DFT results

With r2SCAN, we obtain for Ge4MnRh3Y2 (P-4m2, no. 115) a ΔE_hull of 72 meV per atom, a cohesion energy of 5.14 eV/atom, a total density of states (TDOS) at EF of 0.50 per eV per atom, a bare linear specific-heat coefficient γb of 11.7 mJ/(mol K²) and a D_calc of 7.78 g/cm^3.

With r2SCAN, we obtain for Fe6GeNi (C2/m, no. 12) a ΔE_hull of 68 meV per atom, a cohesion energy of 4.58 eV/atom, a total density of states (TDOS) at EF of 0.74 per eV per atom, a bare linear specific-heat coefficient γb of 13.84 mJ/(mol K²) and a D_calc of 8.14 g/cm^3.